- titanium oxide (TiO) (P1): r2SCAN+U Ti 3d projected DOS at the Fermi level (states/eV per Ti atom) 0.068, O 2p projected DOS at the Fermi level (states/eV per O atom) 0.007
- silver indium neptunium sulfide (AgInNpS4) (Imma): DFT (r2SCAN) size of the spin moment per neptunium atom with spin-orbit interaction included 2.81 μ_B
- FeHfNS2 (C2/m): r2SCAN+rVV10 largest site-resolved magnetic moment 3.53 μ_B, magnetisation μ_0M 0.00 T, energy gain of the FM state over the most stable alternative spin configuration -333 meV per magnetic atom
- VW3Se7Te (P3m1): r2SCAN+SOC net spin moment 0.08 Bohr magnetons per atom
- GdSc(BO3)2 (R-3): DFT (r2SCAN) valence-band effective DOS at room temperature 9e+19 cm^-3, energy offset ΔE to the next same-spin valence band 0.38 eV, splitting between the highest spin-up and highest spin-down valence states 0.18 eV
- potassium hafnium oxide (K2Hf2O5) (Pnna): DFT (r2SCAN) electron band mass 1.50 mₑ
- copper mercury indium sulfide (Cu2HgIn2S5) (Cm): DFT (r2SCAN) mean atomic volume 22.1 Å3/atom
- YB12/α-Ga2O3(0001) contact: DFT (r2SCAN) interface energy E_int -0.53 J m-2
- silver sodium indium sulfide (AgNaIn2S4) (I-42m): DFT (r2SCAN) formation energy from the elements -0.81 eV atom⁻¹
- hexagonal V2AlC(0001)/tetragonal RuO2(101) interface: r2SCAN+rVV10 interfacial work of separation 4.98 J m-2, shortest interatomic distance across the interface 1.75 Å, junction contact potential -0.54 eV
- thallium gold sulfide (TlAuS2) (Cmcm): DFT (r2SCAN) mean atomic volume 28.9 Å3/atom
- ordered LuI0.5Br2.5 (C2), temperature: 300: Boltzmann equation in the hybrid HSE06 orientation-averaged phonon thermal conductivity at room temperature calculated with the HSE06 hybrid functional 0.61 W/m-K, lowest directional lattice thermal conductivity at room temperature from the Boltzmann transport equation with HSE06 0.57 W/m-K, κ_L anisotropy (max/min) at room temperature from the HSE06 phonon BTE 1.19, avg. phonon linewidth/frequency (300 K, BTE, HSE06) 3.18 %, κ_C/(κ_P + κ_C) at room temperature (phonon BTE, HSE06) 13.31 %
- NiAs-type MnAs: B3LYP unit cell dimension a 3.862 Å, lattice constant c 6.006 Å [observed: a = 3.723 Å (NiAs type)]
- Mg2NF (I41/amd): hybrid DFT (HSE06) computed VBM–CBM gap 3.67 eV
- Mg4CoSn intermetallic (Immm): DFT (r2SCAN) Co 3d orbital occupancy per atom 8.1, mean energy of the filled cobalt 3d states measured from the Fermi level -1.89 eV, Sn 5s orbital occupancy per atom 1.8, mean energy of the filled tin 5s states measured from the Fermi level -7.55 eV, Sn 5p orbital occupancy per atom 4.4, mean energy of the filled tin 5p states measured from the Fermi level -2.59 eV
- La8CuAu2 intermetallic (C2/m): DFT (r2SCAN) (remark: metallic, and in good metals electrons carry most of the heat) bulk/shear modulus ratio 2.22, P-wave velocity V_P 2.73 km s⁻¹, transverse sound velocity 1.45 km s⁻¹, Debye-averaged speed of sound 1.62 km s⁻¹, Θ_D 154 K, lower limit of lattice thermal conductivity 0.32 W/m-K
- MnFeCo20Ni2 intermetallic (Amm2): BEEF-vdW net spin moment 1.54 Bohr magnetons per atom
- Y2Zn17 intermetallic (R-3m): DFT (r2SCAN) ħω_p,a 4.4 eV, plasma energy along the c axis 4.6 eV
- BeB2C2 (Pmmn), temperature: 300, mass of: Be, mass: 24.0: Boltzmann equation in r2SCAN, with Be's mass set to 24 share of κ_lat due to interband phonon tunnelling at room temperature (r2SCAN, Boltzmann equation, mass substitution on one element) 1.00 %, r2SCAN BTE 4ph share of heat-carrying phonon scattering at room temperature with mass substitution on one element 4.0 %, mean free path Λ_50 at which the normalized cumulative κ_lat reaches 0.5 (r²SCAN BTE, one element's mass modified, T = 300 K) 45.1 nm, κ_L along a at room temperature (BTE, r2SCAN, one element's mass modified) 73.80 W/m-K, κ_l,b (300 K, BTE, r2SCAN, mass substitution on one element) 33.03 W/m-K, c-axis lattice thermal conductivity at room temperature from the Boltzmann transport equation in r2SCAN with the atomic mass of one element altered 62.90 W/m-K
- yttrium ruthenium sulfide (Y6RuS4) (Cmcm): DFT (r2SCAN) Y 4d orbital occupancy per atom 2.1, mean energy of the filled yttrium 4d states measured from the Fermi level -2.97 eV, Ru 4d orbital occupancy per atom 7.5, mean energy of the filled ruthenium 4d states measured from the Fermi level -1.79 eV, S 3p orbital occupancy per atom 4.7, mean energy of the filled sulfur 3p states measured from the Fermi level -5.27 eV
- indium titanium telluride (InTiTe2) (R3m): r2SCAN+rVV10 mean energy of the filled tellurium 5s states measured from the Fermi level -11.75 eV, Te 5p orbital occupancy per atom 4.5, mean energy of the filled tellurium 5p states measured from the Fermi level -3.34 eV
- K2Li(NH2)3 (P4_2/m): DFT (r2SCAN) (remark: without LO-TO splitting) highest-frequency Γ mode without LO–TO splitting 3457 1/cm
- TiNbIr2SiGe (P3m1), 1 + 1 superlattice: DFT (LDA) (remark: doubtful: the cells may differ in a second way, such as a distortion that only some of them made, so their differences needn't come from the stated change) DOS near E_F (about ±0.4 eV) 0.472 states/eV per atom
- bismuth tin telluride (Bi2SnTe4) (R-3m): HSE06+D3 computed min. direct gap 0.62 eV, computed fundamental gap including spin–orbit effects 0.06 eV, calculated density 7.78 g/cm³, signed distance to the hull of all other phases (positive above) -1 meV per atom [observed: density 7.49 g/cm³ (trigonal, calculated from lattice parameters)]